Calculated properties

HSE06 predicts that Cd6 S7 Zn1 (space group R3m) has a volume of the unit cell (hexagonal axes) of 1037 Å³ and a number of atoms in the cell of 42.